Simulation summary

- InYSe2 (R-3m, No. 166): r2SCAN+rVV10 vibrational entropy (50 K) 33.6 J/(mol K), vibrational entropy (100 K) 78.8 J/(mol K), vibrational entropy (200 K) 139.6 J/(mol K), vibrational entropy (298 K) 178.0 J/(mol K), vibrational entropy (600 K) 246.4 J/(mol K), vibrational entropy (1000 K) 297.2 J/(mol K)
- In4Pd2CeNa (Amm2, No. 38): r2SCAN meta-GGA energy above hull 0.0 meV/atom, cohesive energy 3.45 eV/atom, states at Fermi level 0.40 per eV per atom, unenhanced Sommerfeld coefficient 7.52 mJ/(mol K²), density 7.64 g/cm³
- CuSn2SeS3 (R-3m): r2SCAN meta-GGA energy above hull 50 meV/atom, cohesive energy 3.52 eV/atom, states at Fermi level 0.39 per eV per atom, unenhanced Sommerfeld coefficient 6.44 mJ/(mol K²), density 5.12 g/cm³, formation energy with spin-orbit coupling -0.402 eV/atom
- Ti2MgO4 (Cmcm, No. 63): PBEsol+DMFT electronic heat capacity coefficient γ 9.156 mJ/(mol K²)
- Ru2HfSr3O9 (P-3m1, No. 164): PBEsol+DMFT electronic heat capacity coefficient γ 150.9 mJ/(mol K²)
- YCa2SbO6 (R-3, No. 148): r2SCAN meta-GGA vibrational entropy (50 K) 11 J/(mol K), vibrational entropy (100 K) 49 J/(mol K), vibrational entropy (200 K) 134 J/(mol K), vibrational entropy (298 K) 206 J/(mol K), vibrational entropy (600 K) 358 J/(mol K), vibrational entropy (1000 K) 480 J/(mol K)
- ZrO2 (P42/nmc, No. 137), at 20 GPa: PET-OMAD-S (machine-learned potential) lowest optical phonon at the zone centre (negative if imaginary) 168.5 cm⁻¹, mean linear thermal expansion coefficient at 300 K 6.001 10⁻⁶/K, thermal expansion coefficient across the c axis at 300 K 5.716 10⁻⁶/K, thermal expansion coefficient along the c axis at 300 K 6.569 10⁻⁶/K, mean Grüneisen parameter at 300 K 1.770, heat capacity at constant pressure at 300 K 54.30 J/(mol K) [expt.: ZrO2 (tetragonal (Y-TZP), P42/nmc) at ambient pressure: linear thermal expansion coefficient 10 10⁻⁶/K (ceramic, yttria-stabilised); ZrO2 (tetragonal, P42/nmc) at ambient pressure: linear thermal expansion coefficient 10.5 10⁻⁶/K (ceramic, 303 to 873 K, Y2O3-stabilised (Y-TZP)), linear thermal expansion coefficient 11.4 10⁻⁶/K (along c, yttria-stabilised), heat capacity 51.6 J/(mol K) (ceramic, 298 K)]
- Mn2BaNAs (I4mm, No. 107): PBEsol+DMFT electronic heat capacity coefficient γ 79.15 mJ/(mol K²)